Simulation summary

Sr<sub>16</sub>NbV<sub>7</sub>O<sub>32</sub> in P4/mmm; r²SCAN+U (remark: the magnetic order is undecided); magnetic moment per formula unit 2.00 μB
CdVO<sub>3</sub> in Pnma; r²SCAN+U; magnetic moment per formula unit 1.0 μB
TiAl3-type VPd<sub>3</sub>; AM05; magnetic moment per formula unit 0.17 μB
CaMn2Sn2 in I4/mmm; hybrid DFT (HSE06); magnetic moment per formula unit 0.00 μB